{"compound": "Pnma SrCaSn(001) on P63mc BeO(10-10)", "method": "r2SCAN+rVV10 with HSE06 band edges", "valence band offset of SrCaSn with respect to BeO [eV]": 5.36, "conduction band offset of SrCaSn with respect to BeO [eV]": -3.61}
{"compound": "P-3m1 La2O3(0001) on Fm-3m CaF2(111)", "method": "r2SCAN+rVV10 with HSE06 band edges", "valence band offset of La2O3 with respect to CaF2 [eV]": 2.54, "conduction band offset of La2O3 with respect to CaF2 [eV]": -1.68}
{"compound": "AgAlSe2(101) on top of AgGaS2(101)", "method": "HSE06", "remark": "not checked against measurements", "valence band offset of AgAlSe2 with respect to AgGaS2 [eV]": 0.21, "conduction band offset of AgAlSe2 with respect to AgGaS2 [eV]": 0.25}
{"compound": "SrBi2Ta2O9(100) on top of Si3Ge(110) [diamond structure (100)]", "method": "r2SCAN+rVV10 with HSE06 band edges", "valence band offset of SrBi2Ta2O9 with respect to Si3Ge [eV]": -3.02, "conduction band offset of SrBi2Ta2O9 with respect to Si3Ge [eV]": -0.11}
{"compound": "InGaP2(112) [zincblende (110)] on top of CuGaSe2(110), lattice match 2", "method": "r2SCAN+rVV10 with HSE06 band edges", "remark": "not checked against measurements", "valence band offset of InGaP2 with respect to CuGaSe2 [eV]": -0.06, "conduction band offset of InGaP2 with respect to CuGaSe2 [eV]": 0.36}
{"compound": "ZnTe(110) on top of Bi2O2Te(103)", "method": "r2SCAN+rVV10 with HSE06 band edges", "valence band offset of ZnTe with respect to Bi2O2Te [eV]": -0.0530, "conduction band offset of ZnTe with respect to Bi2O2Te [eV]": 1.78}
{"compound": "WS2(0001) on top of ZnO(0001)A", "method": "r2SCAN+rVV10 with HSE06 band edges", "valence band offset of WS2 with respect to ZnO [eV]": 0.0226, "conduction band offset of WS2 with respect to ZnO [eV]": -0.995}
{"compound": "Na2Te(111) on top of MgBe2N2(0001)", "method": "r2SCAN+rVV10 with HSE06 band edges", "valence band offset of Na2Te with respect to MgBe2N2 [eV]": 0.782, "conduction band offset of Na2Te with respect to MgBe2N2 [eV]": -1.93}
{"compound": "MgS(100) on top of SrMoO4(001)", "method": "r2SCAN+rVV10 with HSE06 band edges", "valence band offset of MgS with respect to SrMoO4 [eV]": 2.82, "conduction band offset of MgS with respect to SrMoO4 [eV]": 1.47}
{"compound": "TlF3(010) on top of Mg2SiO4(100)", "method": "r2SCAN+rVV10 with HSE06 band edges", "valence band offset of TlF3 with respect to Mg2SiO4 [eV]": -2.61, "conduction band offset of TlF3 with respect to Mg2SiO4 [eV]": -6.15}
{"compound": "R-3m CdCN2(01-12) on P4/nmm WO3(001)", "method": "r2SCAN+rVV10 with HSE06 band edges", "valence band offset of CdCN2 with respect to WO3 [eV]": 1.77, "conduction band offset of CdCN2 with respect to WO3 [eV]": 3.70}
{"compound": "BaZnF4(010) on top of SiC(100) [F-43m]", "method": "r2SCAN+rVV10 with HSE06 band edges", "valence band offset of BaZnF4 with respect to SiC [eV]": -4.32, "conduction band offset of BaZnF4 with respect to SiC [eV]": 0.626}
{"compound": "P-4m2 InGaP2(112) [zincblende (110)] on P42/mnm ZnF2(100)", "method": "r2SCAN+rVV10 with HSE06 band edges", "valence band offset of InGaP2 with respect to ZnF2 [eV]": 3.86, "conduction band offset of InGaP2 with respect to ZnF2 [eV]": -0.511}
{"compound": "F-43m BP(110) on F-43m BeTe(110)", "method": "r2SCAN+rVV10 with HSE06 band edges", "valence band offset of BP with respect to BeTe [eV]": 0.217, "conduction band offset of BP with respect to BeTe [eV]": -0.216}
{"compound": "R-3m KHoS2(0001) on Cmcm Ta3N5(001)", "method": "r2SCAN+rVV10 with HSE06 band edges", "remark": "4f levels left out", "valence band offset of KHoS2 with respect to Ta3N5 [eV]": 0.39, "conduction band offset of KHoS2 with respect to Ta3N5 [eV]": 1.34}
{"compound": "Gd3BiO3(100) on top of GaAs(110)", "method": "r2SCAN+rVV10 with HSE06 band edges", "remark": "4f levels left out", "valence band offset of Gd3BiO3 with respect to GaAs [eV]": 1.37, "conduction band offset of Gd3BiO3 with respect to GaAs [eV]": 0.682}